Computed values

CaTe2 (calcium telluride) in I4/mcm, no. 140, conduction electrons by r2SCAN + SOC (remark: The undoped crystal's own electrons and holes change the coefficient by 10 μV/K or more up to 10¹⁸ per cm³ at 300 K, up to 10¹⁹ at 600 K and up to 10²⁰ at 900 K, and the second set's often at heavier doping and lower temperature too. Those values hang on the gap, and on giving electrons and holes the same relaxation time. r2SCAN usually makes a gap too narrow. HSE06 gives these bands a gap of 0.58 eV) → Seebeck coefficient at 300 K (doping 1e+18 per cm³) -600 μV/K, Seebeck coefficient at 300 K (doping 1e+19 per cm³) -439 μV/K, Seebeck coefficient at 300 K (doping 1e+20 per cm³) -252 μV/K, Seebeck coefficient at 300 K (doping 1e+21 per cm³) -111 μV/K
AlAgSeS in I212121, no. 24, conduction electrons by HSE06 + SOC → Seebeck coefficient at 300 K (doping 1e+18 per cm³) -294 μV/K, Seebeck coefficient at 300 K (doping 1e+19 per cm³) -121 μV/K, Seebeck coefficient at 300 K (doping 1e+20 per cm³) -32 μV/K
VCu3TeS3 in R3m, no. 160, p-type conduction by r2SCAN + SOC (remark: The undoped crystal's own electrons and holes change the coefficient by 10 μV/K or more up to 10¹⁸ per cm³ at 900 K, and the second set's often at heavier doping and lower temperature too. Those values hang on the gap, and on giving electrons and holes the same relaxation time. r2SCAN usually makes a gap too narrow. HSE06 gives these bands a gap of 1.56 eV) → Seebeck coefficient at 300 K (doping 1e+18 per cm³) 436 μV/K, Seebeck coefficient at 300 K (doping 1e+19 per cm³) 245 μV/K, Seebeck coefficient at 300 K (doping 1e+20 per cm³) 108 μV/K, Seebeck coefficient at 300 K (doping 1e+21 per cm³) 58 μV/K
Sc2VO8As in I-4m2, no. 119, conduction electrons by r2SCAN + SOC → Seebeck coefficient at 300 K (doping 1e+18 per cm³) -573 μV/K, Seebeck coefficient at 300 K (doping 1e+19 per cm³) -376 μV/K, Seebeck coefficient at 300 K (doping 1e+20 per cm³) -189 μV/K, Seebeck coefficient at 300 K (doping 1e+21 per cm³) -55 μV/K